Calculated properties

r²SCAN predicts that Pt6B [C2/c, #15] has a colour CIELAB (L*) of 86, a colour CIELAB (a*) of 0.00, a colour CIELAB (b*) of 7 and a colour CIELAB (C*) of 7.
r²SCAN predicts that Na2CaPbO4 [P2/m, #10] has a field gradient Vzz (Ca) of 2.69 ×10²¹ V/m², a field gradient's asymmetry (Ca) of 0.46, a quadrupole coupling size (Ca) of 2.66 MHz, a highest NQR line (Ca) of 0.557 MHz, a field gradient Vzz (Pb) of -27.2 ×10²¹ V/m² and a field gradient's asymmetry (Pb) of 0.44.
CCSD(T) embedded in RPA+ predicts that Br migration by the interstitial mechanism in AlN (wurtzite, charge +1) (remark: In r2SCAN another form that isn't compact lies up to 0.2 eV below the one that the barrier counts from; this method missed its lab check) has a migration barrier (in all three dimensions) of 1.66 eV.
HSE06 with spin–orbit coupling predicts that electrons in the conduction band of MgSeO3 [Pnma, #62] has a Seebeck coefficient at 900 K (doping 1e+18 per cm³) of -749 μV/K, a Seebeck coefficient at 900 K (doping 1e+19 per cm³) of -551 μV/K, a Seebeck coefficient at 900 K (doping 1e+20 per cm³) of -353 μV/K and a Seebeck coefficient at 900 K (doping 1e+21 per cm³) of -161 μV/K.
r²SCAN predicts that Ti7Ta5Pd16 [Pmmm] has a shear modulus of 41 GPa and a Young's modulus of 115 GPa.
r²SCAN gives a randomly mixed alloy of LaV0.75As0.25O4 [P2_1/c, #14] a formation energy of -3.11 eV per atom.
r²SCAN gives CaLaMgTaO6 [Pc, #7] a formation energy of -3.40 eV per atom.
r2SCAN+rVV10 predicts that TaNbS4 [Pm] has a largest atomic moment of 0.47 μB, a magnetisation of 0.00 T and a lead of parallel spins over the best other order of -34 meV per magnetic atom.
HSE06 predicts that ZnMnAs2O7 [P2_1/c, #14] has a calculated least direct gap of 3.17 eV.
r²SCAN predicts that Sr2YBiO6 [Pn-3, #201] has an electrons per atom (filled shells, Y 4d) of 1.3, a band centre from the valence band top (filled shells, Y 4d) of -2.03 eV, an electrons per atom (filled shells, Bi 6s) of 0.9, a band centre from the valence band top (filled shells, Bi 6s) of -8.04 eV, an electrons per atom (filled shells, Bi 6p) of 1.1 and a band centre from the valence band top (filled shells, Bi 6p) of -3.50 eV.
r2SCAN with spin–orbit coupling gives Na2CrH2F8 [C2/m, #12] an orbital moments (spins along b, Cr) of -0.045 μB.
PBEsol gives a neutral Cu vacancy in MoCuAl4 [I4/mmm] (24-atom cell) a density of states within about 0.4 eV of the Fermi level of 0.183 states/eV per atom.
PBEsol+DMFT at 600 K with no U on the anions predicts that cubic SrRuO3 [Pm-3m] (double counting: following, bands: pbesol, kelvin: 600) has a magnetic ions' share of the states at the poorer edge of the gap by DMFT, taken as 0 if there is no gap or a wide band sets it of 0.00 %.
PBE+D3 gives cyanospinel K2Cd(CN)4 a formation energy of -0.04 eV per atom.
r2SCAN+rVV10 with HSE06 band edges gives orthorhombic Ca2Si(100) on an anti-K2NiF4-type Ca4Bi2O(001) substrate a valence offset (film less substrate) of -0.620 eV and a conduction offset (film less substrate) of -0.867 eV.
PBEsol+D3 predicts that Ca6SO2Cl6 [P-31m, #162] has a hole mass (harmonic mean over directions) of 1.030 m_e, a shear modulus (Hill average) of 18.95 GPa, a Young's modulus (Hill average) of 48.47 GPa, a highest zone-centre vibration of the computed cell of 352.5 cm⁻¹, an energy of mixing from Ca2SCl2 and Ca2OCl2 in the P-3m1 structure of 37.37 meV/atom and a Poisson's ratio (Hill average) of 0.279.